DFT results

YScOSe2 [#129] was studied in DFT (r2SCAN), where its mean on-site interatomic force constant (IFC) for Y equals 199 N/m, its mean on-site interatomic force constant (IFC) for Sc equals 114 N/m, its mean on-site interatomic force constant (IFC) for O equals 191 N/m and its mean on-site interatomic force constant (IFC) for Se equals 92 N/m.
Within MACE-MPA-0 (machine-learned potential), SrPtSeO6 [#149] is found to have a lowest q = 0 optical phonon frequency ν_opt (minus sign if imaginary) of 109.6 cm⁻¹.
A vacancy on the silicon sublattice complexed with substitutional antimony on the silicon site in zinc-blende Si0.5Ge0.5 (ordered alloy) was studied in DFT (r2SCAN) (remark: Sb_Si–v_Si(-1) can rearrange into a lower defect; Sb_Si–v_Si(-2) can rearrange into a lower defect; Sb_Si–v_Si can rearrange into a lower defect), where its double acceptor level (-2/-1) above E_v equals 0.60 eV.
Within DFT (r2SCAN), TaVGe [#189] is found to have a ρλ figure of merit along the worst transport axis of 52.2 ×10⁻¹⁶ Ω m² and a degree of spin polarization of the current of -27 %.
Within hybrid DFT (HSE06), substitutional aluminum on the magnesium site in MgZnSn2As4 [#82] is found to have a donor level (0/+1) above E_v of 0.97 eV and a donor level (0/+1) below E_c of 0.00 eV.
The hydrogen interstitial in Hg3Se2Cl2 [#199] (optimal growth conditions for forming the defect) was studied in r2SCAN+rVV10 with HSE06 band edges, where its formation energy at the VBM for charge state +1 equals -0.54 eV, its formation energy at the VBM for charge state 0 equals 2.18 eV and its formation energy at the VBM for charge state -1 equals 4.19 eV.
Within DFT (r2SCAN), GdInTeO6 [#149] is found to have an E_hull of 37 meV atom⁻¹, a cohesive energy E_c of 4.97 eV/atom, a D_calc of 6.77 g/cc and a formation energy per atom including spin-orbit coupling of -2.104 eV/atom.
Within DFT (r2SCAN), Nb3O7F [#8] is found to have a maximum longitudinal piezoelectric coefficient e_33* of 1.82 C/m², a maximum longitudinal piezoelectric strain constant of 7.3 pC/N, a maximum shear piezoelectric response d_shear of 6.8 pC/N, an unsigned hydrostatic piezo coefficient d_h of 4.7 pC/N, a maximum longitudinal piezoelectric voltage coefficient of 47.4 mV m/N and a highest thickness coupling coefficient k_t² of 7.9 %.
Within r2SCAN+rVV10, Bi4MgSe7 [#164] is found to have a cell volume per atom of 27.7 Å^3/atom.
The (010) surface of GaAlSb2 [Pmn21] was studied in r2SCAN+rVV10, where its E_surf equals 0.67 J/m^2.
Within hybrid DFT (HSE06), SrCaTi2O6 [#44] is found to have a formation energy of -3.27 eV/atom.
Within r2SCAN+rVV10 with HSE06 band edges, V on Sn's site in MgBeSn2As4 [I-4] (site 2d at 0 0.5 0.75) is found to have a zero-phonon energy for electron capture at a centre of charge 0 of 0.92 eV, a d_FC (electron capture, initial charge state 0) of 0.16 eV, an average phonon energy ⟨ħω⟩ for electron trapping at a defect of charge 0 of 29 meV, a lower limit of the Huang-Rhys parameter for electron capture at q = 0 of 5.3, a classical barrier for nonradiative electron capture in the 0 charge state of 0.93 eV and a luminescence band maximum for radiative capture of an electron by the defect with charge 0 of 0.76 eV.
Within DFT (r2SCAN), Hf3Ti3GaSb2 [P-62m] is found to have a principal component of the electric field gradient at the antimony site of -0.21 ×10²¹ V/m², a (V_xx − V_yy)/V_zz at the Sb site of 0.00, a magnitude of the Sb quadrupole coupling constant of 2.80 MHz and a highest nuclear quadrupole resonance frequency of antimony of 0.839 MHz.
Ra2US6 [#137] was studied in r2SCAN+rVV10, where its shortest S–S bond length equals 2.08 Å, its closest U–S contact distance equals 2.78 Å and its closest Ra–S contact distance equals 3.30 Å.
Within LAK, SrCdH4F8 [F222] (remark: doubtful: it includes the strain energy of another functional's geometry) is found to have a formation energy of -2.48 eV/atom.
C2H2N6 [#14] was studied in r2SCAN+rVV10, where its electron band mass equals 6.00 mₑ.